Simulation summary

compound  space group  functional  result
tetragonal CoNiPt2  P4/mmm, tetragonal  r²SCAN  reflectance at a wavelength of 450 nm 63 %; reflectance at a wavelength of 550 nm 65 %; reflectance at a wavelength of 633 nm 63 %; reflectance at a wavelength of 650 nm 63 %
hexagonal YScB4  P6/mmm, hexagonal  r²SCAN  mean Bader basin volume V_Bader of Y 13.3 Å3; mean Bader basin volume V_Bader of Sc 9.4 Å3; mean Bader basin volume V_Bader of B 10.9 Å3